DFT results

Within r²SCAN+U, LiMoO2 [#12] is found to have an electron effective mass of 4.60 m0.
Tl4Mg3Cl10 [#139] was studied in r²SCAN+rVV10, where its volume equals 25.4 Å^3/atom.
Ca2MnWO6 [#146] was studied in r²SCAN+U, where its elastic stiffness constant C15 equals -4.6 GPa.
Within SCAN, silicon(IV) oxide (SiO2) [#182] (-3% strain along the [1-100] axis, no transverse cell relaxation) (remark: doubtful) is found to have a directional harmonic mean hole mass ⟨1/mh*⟩⁻¹ of 1.938 m0.
Sr2Zn4GaSi3 [P-4m2] was studied in DFT (r2SCAN), where its Vzz at the Sr nucleus equals 2.53 ×10²¹ V/m², its asymmetry parameter of the electric field gradient at Sr equals 0.38, its magnitude of CQ(Sr) equals 18.7 MHz, its highest NQR transition frequency for Sr equals 3.08 MHz, its Vzz at the Ga nucleus equals -10.2 ×10²¹ V/m² and its asymmetry parameter of the electric field gradient at Ga equals 0.00.
Within vdW-DF2, Co4Ni [#12] is found to have a magnetic moment per atom of 1.41 μB per atom.
Mg8Co3Cu5Sb8 [#160] (double counting: fixed, bands: pbesol, kelvin: 600) was studied in PBEsol+DMFT at 600 K with a fixed double counting, where its magnetic-ion PDOS normalized to the total DOS at the poorer DMFT gap edge (0 when the gap is absent or determined by a wide band) equals 0.00 %.
Within DFT (r2SCAN), Ti4Ni3Pd9 [#187] is found to have a volume of 14.0 Å^3/atom.
KSrSb(10-10) [#194] (10.0 Å thin film) was studied in r²SCAN+SOC, where its VBM depth below vacuum equals 3.65 eV.
Within DFT (r2SCAN), ZrPt5Al [#123] is found to have an intraband plasma frequency of 4.35 eV, a r.m.s. Fermi speed of 6.80 ×10⁵ m/s, a resistivity–mean free path product (ρλ) of 19.5 ×10⁻¹⁶ Ω m², a min. plasma freq. of 2.94 eV, a largest principal plasma frequency of 4.90 eV and a ρλ product along the best axis of 15.4 ×10⁻¹⁶ Ω m².
ScRuZn4 [#216] was studied in DFT (r2SCAN), where its unscreened Drude plasma energy equals 2.60 eV, its position of the lowest plasmon resonance equals 14.92 eV, its fraction of incident sunlight absorbed by an opaque specimen equals 50 %, its T_vis of a 10 nm film equals 11 % and its ⟨ε2^inter⟩ (800–2500 nm) equals 12.
Within r²SCAN+rVV10 with HSE06 band edges, substitutional N on the Te site in bismuth tellurium iodide (BiTeI) [#11] (atomic chemical potentials pinned by the products of host decomposition) (remark: further charges may be stable) is found to have a formation energy for EF in the middle of the band gap of 2.97 eV.
Within PET-OMat-S (machine-learned potential), the neutral Te vacancy (next to 3 Cu and 1 V) in Cu6TaVTe8 [#115] (32-atom supercell, referenced to the pure elements) is found to have an E_f of 3.20 eV.
Within DFT (r2SCAN), Pd7Ga3 [#12] is found to have an EPC constant λ of 0.25, a proportion of the total e-ph coupling strength λ carried by the three lowest-lying branches of 32 %, a superconducting Tc of 0.00 K, a superconducting critical temperature Tc (anisotropic calculation) of 0.00 K, an electronic specific heat coefficient γ including electron-phonon enhancement of 8.4 mJ/(K² mol of formula units) and a N(EF) for both spins of 0.29 per eV per atom.
Cs2CeHoSe4 [#164] was studied in r²SCAN+rVV10 (remark: 4f levels left out), where its energy above hull (E_hull) equals 9 meV per atom, its theoretical density equals 5.56 g/cm³ and its total magnetization excluding the 4f moments of holmium equals 1 μB per formula unit.
Within Meep, on r²SCAN, Ca3Au7Sn2Ge2 [#44] is found to have an extinction ratio of the wire grid at 248 nm of 19.1 dB and a transmission of the wire grid at 248 nm of 42 %.